Q: What does r2SCAN+D3(BJ)-ATM give for a neutral aluminum antisite on the indium site (AlIn) (site 1 of 5) in Al1 As1 In5 N5 in P3m1, no. 156 (supercell of 36 atoms)?
A: The calculated ε(lowest unoccupied) − ε(highest occupied) is 0.000 eV.